* Sr$_{2}$B$_{2}$O$_{5}$ in P2$_{1}$/c, #14: DFT-r2SCAN vibrational entropy (50 K) 13.5 J/(mol K), vibrational entropy (100 K) 48.6 J/(mol K), vibrational entropy (200 K) 117.0 J/(mol K), vibrational entropy (298 K) 171.0 J/(mol K), vibrational entropy (600 K) 290.7 J/(mol K), vibrational entropy (1000 K) 394.2 J/(mol K)
* CuMgZn$_{2}$Se$_{4}$ in I$\bar{4}$2m, #121: DFT-r2SCAN vibrational entropy (50 K) 40.0 J/(mol K), vibrational entropy (100 K) 108.8 J/(mol K), vibrational entropy (200 K) 217.6 J/(mol K), vibrational entropy (298 K) 291.2 J/(mol K), vibrational entropy (600 K) 426.4 J/(mol K), vibrational entropy (1000 K) 527.2 J/(mol K)
* AuIn$_{5}$S$_{8}$ in F$\bar{4}$3m, #216: DFT-r2SCAN vibrational entropy (50 K) 77 J/(mol K), vibrational entropy (100 K) 182 J/(mol K), vibrational entropy (200 K) 358 J/(mol K), vibrational entropy (298 K) 482 J/(mol K), vibrational entropy (600 K) 715 J/(mol K), vibrational entropy (1000 K) 892 J/(mol K)
* SrNi$_{2}$Fe(PO$_{4}$)$_{3}$ in Imma, #74: r2SCAN+U vibrational entropy (50 K) 15 J/(mol K), vibrational entropy (100 K) 66 J/(mol K), vibrational entropy (200 K) 194 J/(mol K), vibrational entropy (298 K) 306 J/(mol K), vibrational entropy (600 K) 564 J/(mol K), vibrational entropy (1000 K) 787 J/(mol K)